- HfTiC (No. 59): DFT (r2SCAN) (remark: metallic, and in good metals electrons carry most of the heat) K/μ 1.58, longitudinal elastic wave velocity (vl) 5.57 km s⁻¹, shear-wave speed cs 3.27 km s⁻¹, average sound speed v_avg 3.62 km s⁻¹, Debye temperature θD 439 K, minimum lattice thermal conductivity 1.1 W/m·K
- NiRhZnIn (Pmmm): DFT (r2SCAN) (remark: metallic, and in good metals electrons carry most of the heat) K/μ 2.41, longitudinal elastic wave velocity (vl) 5.07 km s⁻¹, shear-wave speed cs 2.62 km s⁻¹, average sound speed v_avg 2.93 km s⁻¹, Debye temperature θD 360 K, minimum lattice thermal conductivity 0.98 W/m·K
- Ti4CuSi4 (No. 12): DFT (r2SCAN) (remark: metallic, and in good metals electrons carry most of the heat) K/μ 1.55, longitudinal elastic wave velocity (vl) 7.87 km s⁻¹, shear-wave speed cs 4.63 km s⁻¹, average sound speed v_avg 5.13 km s⁻¹, Debye temperature θD 627 K, minimum lattice thermal conductivity 1.6 W/m·K
- Ba2LaCu3O6 (No. 123): DFT (r2SCAN) K/μ 2.27, longitudinal elastic wave velocity (vl) 5.03 km s⁻¹, shear-wave speed cs 2.65 km s⁻¹, average sound speed v_avg 2.96 km s⁻¹, Debye temperature θD 356 K, minimum lattice thermal conductivity 0.94 W/m·K